When holes in HgCdTe2 (P3m1) is calculated with r2SCAN with spin–orbit coupling (remark: The undoped crystal's own electrons and holes change the coefficient by 10 μV/K or more up to 10¹⁹ per cm³ at 300 K, up to 10¹⁹ at 600 K and up to 10²⁰ at 900 K, and the second set's often at heavier doping and lower temperature too. Those values, of which some even have their sign reversed, hang on the gap, and on giving electrons and holes the same relaxation time. r2SCAN usually makes a gap too narrow. HSE06 gives these bands a gap of 0.34 eV), the (PF/τ)_max (300 K, abs(S) ≥ 100 μV/K) is 3.9 ×10¹⁰ W/(m K² s).
We ran r2SCAN+rVV10 on the francium platinum oxide Fr₂PtO₂ (I4/mmm, No. 139) and found that its electron density-of-states effective mass is 21 m0, its conduction band effective density of states Nc at 300 K is 2.4e+21 cm⁻³, its energy offset of the next same-spin conduction band is 0.00 eV, its valence-band density-of-states effective mass is 38 m0, its 300 K effective density of valence-band states NV is 5.9e+21 cm⁻³ and its energy separation to the next valence band of the same spin is 0.00 eV.
When the Sc-Hf-Ru compound ScHf₃Ru₄ (Pmmm, No. 47) is calculated with r2SCAN, the worst-axis ρ0λ is 21.3 ×10⁻¹⁶ Ω m².
We ran PBEsol on Zr2Nb3C4O (R-3m) and found that its magnetic moment per atom is 0.00 μ_B/atom.
When the rubidium cadmium lead telluride Rb₂CdPbTe₄ (I4̄2m, No. 121) is calculated with PBEsol, the B0 is 17 GPa.
When CrNaRb₂OF₅ (Fmm2, No. 42) is calculated with r2SCAN+U, the electron band mass is 9.30 m0.
When the francium palladium sulfide Fr₂PdS₂ (Immm, No. 71) is calculated with r2SCAN+rVV10, the mean Fr Bader volume is 37.2 Å3, the mean Pd Bader volume is 20.9 Å3 and the mean S Bader volume is 27.1 Å3.
We ran MGGAC on the (110) surface of Fe2AlSi (P4/mmm) (11.8 Å film) and found that its work function φ is 4.64 eV.